First-principles data

triclinic C14H16CuN8O10 (P-1, No. 2)
functional: r2SCAN+rVV10
magnetisation: 0.026 T

cubic CrGa2Ir (Fm-3m, No. 225)
functional: r²SCAN
magnetisation: 0.69 T
spin polarisation at Fermi level: 73 %